ZrGeSb (space group P4/nmm), (001) surface | PET-MAD, on structures that it relaxed and DFT didn't (remark: on (001), nearest to Sb) | dissociative adsorption barrier of gas-phase NH3 (MLIP, on MLIP-relaxed structures): 0.82 eV | MLIP activation barrier Ea for dissociation of adsorbed NH3 at MLIP-optimized geometries: 1.45 eV | ETS for NH3 dissociation (relaxed and evaluated with an ML potential): 0.82 eV | MLIP energy of adjacent coadsorbed NH3 fragments (MLIP-relaxed structures): 0.35 eV